compound; space group; functional; electron-phonon coupling λ, with spin-orbit coupling
Th2PdC2; I4/mmm; linear response in PBEsol, with spin-orbit coupling; 0.30